- α-SnO, ultrathin sheet, 2 layers: rev-vdW-DF2 cleavage energy 0.42 J/m^2